Calculated properties

F12 Li2 Ni3 [P-1, #2], element: Li | r2SCAN | average binding energy of the Li atoms 6.90 eV atom⁻¹ | V_avg for 100% Li extraction 6.90 V | volume change upon lithium uptake relative to the lithium-free structure 2.5 % | energy of the fully Li-extracted structure relative to competing phases 22 meV/atom | average voltage for full Li extraction 6.90 V